Calculated properties

Compound	Space group	Method	Result
Nb7C2	Pmn21	DFT-r2SCAN	unit cell volume 1111 Å³; number of formula units Z 8; volume per atom 15.43 Å³
zinc-blende cadmium selenide	-	DFT-PBEsol	unit cell volume 224.1 Å³; number of formula units Z 4
Ag2IrRuLa4	No. 6	BEEF-vdW	unit-cell volume (Z = 1) 220.7 Å³; volume per atom 27.59 Å³
ordered CsSn0.5Ge0.5Br3	No. 8	r²SCAN+rVV10	unit cell volume (20 atoms) 736.2 Å³